Formula & Space group & Method & Remark & Area fraction of the dominant facet family in the Wulff shape [%] \\
\hline
scandium titanium nitride (ScTi$_4$N$_5$) & #71 & r2SCAN meta-GGA & 100% if the elements aren't told apart & 67 \\